Ca5Sn4 in Pnma
functional: r²SCAN
total spin moment: 0.25 μB/formula unit

BaNiP in P6$_{3}$/mmc
functional: r²SCAN
total spin moment: 0.00 μB/formula unit

U$_{4}$Ir$_{4}$GaSn in P4/m
functional: GGA-PBEsol
remark: another spin order may be lower
total spin moment: 2.55 μB/formula unit

Ruddlesden-Popper Ba$_{2}$SnO$_{4}$
functional: r²SCAN+rVV10
total spin moment: 0.00 μB/formula unit

VRuPtAu in Pmmm
functional: DFT-LDA
total spin moment: 0.45 μB/formula unit

RaIrF$_{6}$ in R$\bar{3}$m
functional: r²SCAN
total spin moment: 1.00 μB/formula unit

Ta$_{2}$Nb$_{6}$Os$_{7}$B$_{2}$ in Cmmm
functional: r²SCAN
total spin moment: 0.00 μB/formula unit

MoBr3 in P-62m
functional: r²SCAN+rVV10
total spin moment: 0.00 μB/formula unit

Co$_{3}$In$_{2}$O$_{8}$ in C2/m
functional: r²SCAN+U
total spin moment: 1.00 μB/formula unit

ReMn$_{2}$Ir$_{3}$ in P4/mmm
functional: r²SCAN
total spin moment: 0.00 μB/formula unit

Ba$_{2}$Pb in Fm$\bar{3}$m
functional: r²SCAN
total spin moment: 0.00 μB/formula unit

ZnAl$_{2}$HfN$_{4}$ in Pmn2$_{1}$
functional: r²SCAN
total spin moment: 0.00 μB/formula unit